Simulation summary

According to r2SCAN+rVV10, RaSrI$_3$ [Cmc2$_1$] has a total spin moment of 0.00 μB/formula unit.

At the DFT (r2SCAN) level, Gd$_{12}$Ta$_3$PO$_{28}$ [C2/m] (remark: the magnetic order is undecided) shows a net magnetic moment per f.u. of 0.00 μB.